First-principles data

* zincblende ZnS (F-43m), (001) plane strained biaxially by +2.4%, remaining dimensions unchanged: PBEsol theoretical smallest direct gap 1.839 eV [experiment: unstrained ZnS (β, zincblende, F-43m): band gap 3.84 eV]